Compound, Space group, System, Functional, Remark, Electron effective mass m* [mₑ]
TlAsTeO6, "P312, #149", -, r2SCAN meta-GGA, -, 0.41
SrPb2Br6, R-3m, on the lattice of CaPb2Br6, HSE06 hybrid DFT, -, 0.43
calcite-type NiCO3, -, uniaxial [1-100] strain of +2%, r2SCAN meta-GGA, not the ground state; doubtful, 3.00
CsBe4As3, "P4/mmm, #123", -, r2SCAN meta-GGA, -, 0.36
NaLi3Br4, "Pm-3m, #221", -, DFT (PBEsol), -, 0.33
Li2RuBr6, "P-31m, #162", -, r2SCAN+rVV10, -, 3.50
Pb2AlTaO6, "Fm-3m, #225", -, MS2, -, 0.26
C12H14N4S2, "P-1, #2", -, r2SCAN+rVV10, -, 3.60
CsCrAs2O7, "P2_1/c, #14", -, r2SCAN+U, -, 4.30
ScAgSnS4, "Imma, #74", -, HSE06 hybrid DFT, -, 0.23
Al7Sb5As2, R3m, -, mTASK, -, 0.26
Li7NpS6, R3, -, r2SCAN meta-GGA, -, 5.80
Tl2MnF5·H2O, "Cmcm, #63", -, r2SCAN+U+rVV10, -, 3.90
S2O5F2, "P-42_1c, #114", -, r2SCAN+rVV10, -, 0.77
ZrSiSe4, "I4_1/amd, #141", -, WC, doubtful, 0.25
NaGeO(PO4), C2/c, -, r2SCAN meta-GGA, -, 0.57